First-principles data

When hexagonal-diamond Ge in P63/mmc is calculated with vdW-DF2, the unit-cell volume is 105.6 Å³ and the number of atoms in the cell is 4.
We ran MACE-MPA-0 (machine-learned potential) on Ba2 Cu1 Mg1 in R3m and found that its unit-cell volume (hexagonal axes) is 500.4 Å³, its number of formula units Z is 3 and its volume per atom is 41.70 Å³.
We ran PET-OMat-S (machine-learned potential) on Al7 Cu1 in Fmmm and found that its unit-cell volume (32 atoms) is 504.0 Å³.
When ordered Hf$_{0.2}$Zr$_{0.8}$N in R$\bar{3}$m is calculated with PBE, the unit-cell volume (hexagonal axes) is 361.3 Å³ and the number of atoms in the cell is 30.
When Zn2PI in P3m1 is calculated with PBE+D3(BJ), the unit-cell volume (4 atoms) is 100.9 Å³ and the volume per atom is 25.23 Å³.
We ran PET-OMat-S (machine-learned potential) on Al1 Ga1 N1 Sb1 in P3m1 and found that its unit-cell volume (Z = 1) is 73.95 Å³.
We ran r2SCAN on Cr3Si5B in C2 and found that its unit-cell volume (Z = 2) is 197.8 Å³ and its volume per atom is 10.99 Å³.
When Cu2 Si1 Te4 Zn1 in I$\bar{4}$ is calculated with r2SCAN, the unit-cell volume is 425.1 Å³ and the number of formula units Z is 2.
When Co7 Pd3 in P3m1 is calculated with PET-OMat-S (machine-learned potential), the unit-cell volume is 123.9 Å³ and the number of atoms in the cell is 10.
When In2GaPAs2 in Pm is calculated with r2SCAN, the unit-cell volume is 306.8 Å³, the number of atoms in the cell is 12 and the volume per atom is 25.57 Å³.
When Al2 Ga1 Mo1 Sc2 in C2/m is calculated with PET-OMAD-S (machine-learned potential), the unit-cell volume (12 atoms) is 209.5 Å³.
We ran r2SCAN+rVV10 on Ni1 Rb2 S4 Ta1 in Fddd and found that its unit-cell volume (64 atoms) is 1740 Å³.